First-principles data

Crystal; Space group; Theory; Heat of formation [eV/atom]
AgGaCl4 (silver tetrachlorogallate); P-42c; r2SCAN+D4; -1.1